- trigonal ordered Hg0.5Zn0.5S in #156: PET-OMAD-S (machine-learned potential) unit cell volume 88.36 Å³, number of atoms in the cell 4
- tetragonal Pd5Cu3 in #123: HSE06 unit cell volume 111.0 Å³, number of atoms in the cell 8, volume per atom 13.88 Å³
- monoclinic NbSe3Br in #12: r²SCAN+rVV10 unit cell volume 1073 Å³, number of atoms in the cell 40, volume per atom 26.82 Å³
- MnMo7 in P4/mmm: r2SCAN unit cell volume (8 atoms) 123.5 Å³, volume per atom 15.44 Å³
- triclinic Pt2SSe3 in #1: PBE+D3(BJ) unit cell volume 115.1 Å³, number of formula units Z 1, volume per atom 19.18 Å³
- BiPS4 in Ibca: r²SCAN+rVV10 unit cell volume (96 atoms) 2290 Å³
- monoclinic CuGaBr4 in #5: r2SCAN unit cell volume (12 atoms) 357.4 Å³
- CuAu-type InGaAs2: r2SCAN unit cell volume 102.1 Å³, number of formula units Z 1
- LuMg in Fd-3m: r2SCAN unit cell volume 415.0 Å³, number of formula units Z 8
- tetragonal MgCe6Sn in #123: PET-OMat-S (machine-learned potential) unit cell volume 222.7 Å³, number of formula units Z 1
- Y16CoSi31 in Fmm2: r2SCAN unit cell volume (192 atoms) 3656 Å³
- Bi2CuO4 in I4/mmm: r²SCAN+U unit cell volume 192.2 Å³, number of formula units Z 2, volume per atom 13.73 Å³
- orthorhombic K2PtSe2 in #71: LDA unit cell volume (Z = 2) 252.2 Å³
- tetragonal YSc2InN4 in #99: r2SCAN unit cell volume (8 atoms) 101.2 Å³
- monoclinic LiAs3O8 in #12: mBEEF (remark: doubtful: it relaxed to a cell whose proportions differ from the given one's by over 8%) unit cell volume (Z = 2) 301.5 Å³, volume per atom 12.56 Å³
- orthorhombic Gd3Cu4Ge4 in #71: r2SCAN unit cell volume (22 atoms) 392.3 Å³
- BaCo2O4 in Ama2: r²SCAN+U unit cell volume (28 atoms) 437.4 Å³
- Li6CS in P-6m2: PBEsol unit cell volume (8 atoms) 98.83 Å³, volume per atom 12.35 Å³
- Sr2Ni3Sn2 in Pmma: r2SCAN unit cell volume 316.4 Å³, number of atoms in the cell 14
- hexagonal Sc3RuGa2Al3 in #189: PET-OMat-S (machine-learned potential) unit cell volume 160.6 Å³, number of formula units Z 1
- monoclinic Ag2CdGeTe2S2 in #5: PBEsol unit cell volume 423.7 Å³, number of formula units Z 2, volume per atom 26.48 Å³
- tetragonal WRh in #123: PET-MAD-S 1.6 (machine-learned potential) unit cell volume (Z = 1) 29.27 Å³
- hexagonal EuSi2 in #191: PBEsol+U (remark: not the ground state) unit cell volume 61.17 Å³, number of formula units Z 1, volume per atom 20.39 Å³
- rhombohedral PdNiSi4 in #166: MACE-MPA-0 (machine-learned potential) (remark: doubtful: it relaxed to a cell whose proportions differ from the given one's by over 8%) unit cell volume (hexagonal axes) 268.6 Å³, number of atoms in the cell 18
- hexagonal ZrCuAl in #187: SCAN unit cell volume 100.3 Å³, number of atoms in the cell 6
- Rb4TeSSe4 in Cm: PBEsol unit cell volume 656.7 Å³, number of atoms in the cell 20
- rhombohedral Bi2Se3: PBEsol+D3(BJ) unit cell volume (hexagonal axes, Z = 3) 398.0 Å³, volume per atom 26.53 Å³
- KPdCrF6 in R3: r²SCAN+U unit cell volume (hexagonal axes, 27 atoms) 402.3 Å³, volume per atom 14.90 Å³
- SrAl2ThO6 in I4/mmm: r2SCAN unit cell volume 431.2 Å³, number of formula units Z 4
- Ti3V in Cmcm: PBEsol unit cell volume (16 atoms) 251.3 Å³
- cubic W2Rh in #227: rev-vdW-DF2 unit cell volume (24 atoms) 384.6 Å³
- rhombohedral Zr6TiN6H2 in #160: r2SCAN unit cell volume (hexagonal axes, Z = 3) 501.3 Å³